Simulation summary

Crystal	Space group	System	Functional	Remark	Result
CaMg3SiN4	I4_1/a, #88	Si-site Al	r2SCAN with HSE06 band edges	further charges may be stable	(0/-) charge transition level above the VBM 0.80 eV; (0/-) charge transition level below the CBM 2.90 eV
TlGeS2	Pnma, #62	S-site O, 8d site (0.16, 0.5, 0.65), growth conditions most favorable to the defect	r2SCAN+rVV10 with HSE06 band edges	further charges may be stable	formation energy for E_F in the middle of the band gap 0.44 eV
LaRuGe	P4/nmm, #129	-	DFT (r2SCAN)	-	ω_p (E ∥ a) 3.1 eV; plasma frequency ω_p along c 3.6 eV
tetragonal zircon BiVO4	I41/amd	interstitial Bi	r2SCAN with HSE06 band edges	further charges may be stable	zero-phonon line for hole capture in charge state +2 3.09 eV; lattice relaxation energy for hole capture by the +2 charge state 1.20 eV; average vibrational quantum for hole capture by a center of charge +2 67 meV; lower bound on the Huang–Rhys factor S for hole capture in charge state +2 17.8; classical barrier ΔE_b for non-radiative hole capture in the +2 charge state 0.75 eV; free-to-bound emission peak (radiative hole capture, initial q = +2) 1.90 eV